Calculations on S3Zr (P21/m, no. 11) with GFN1-xTB (tight binding) (remark: doubtful: it relaxed to a cell whose proportions differ from the given one's by over 8%) yield a unit cell volume of 151.5 Å³ and a number of formula units Z of 2.